Calculated properties

Crystal; Space group; Functional; Result
orthorhombic AgGaTeSe; I2_12_12_1, orthorhombic; PET-MAD-S 1.6 (machine-learned potential); cell volume V (Z = 4) 441.9 Å³
orthorhombic W-Ir-Co compound WIrCo2; Cmcm, orthorhombic; DFT (PBEsol); "volume of the unit cell 196.5 Å³; number of formula units Z 4; volume per atom 12.28 Å³"